Al₂As₂GaP (P3m1, no. 156) (P = 4 GPa) was studied in DFT (PBEsol), where its lowest optical phonon at the zone centre (negative if imaginary) equals 55.00 cm⁻¹, its mean lattice thermal conductivity at 300 K equals 29.47 W/(m K), its lattice thermal conductivity across the c axis at 300 K equals 32.95 W/(m K), its lattice thermal conductivity along the c axis at 300 K equals 22.52 W/(m K) and its mean lattice thermal conductivity at 300 K with a single isotope of each element equals 29.75 W/(m K).

Within DFT (r2SCAN), As₂CaCuO₇ (P2₁/c, no. 14) is found to have a mean phonon frequency (Ca) of 196 cm-1, a mean phonon frequency (Cu) of 205 cm-1, a mean phonon frequency (As) of 327 cm-1 and a mean phonon frequency (O) of 462 cm-1.

Within DFT (r2SCAN), In₂LaNi₄Y₂ (C2/m, no. 12) is found to have a resistivity times mean free path along worst axis of 28.3 ×10⁻¹⁶ Ω m².

Within DFT (r2SCAN), AuRhS2 (R-3m) (at 300 K) is found to have a cubic forces at classical thermal displacements percent of harmonic of 14, a four phonon percent of heat carrying phonons scattering of 22 and a tunnelling percent of conductivity of 0.00.